DFT results

Ag₂AlGaS₄ (I4̄2m)
functional: HSE
cell volume V (16 atoms): 343.2 Å³
volume per atom: 21.45 Å³

Sn3S2 (P21/m)
functional: rev-vdW-DF2
unit cell volume: 264.8 Å³
number of atoms in the cell: 10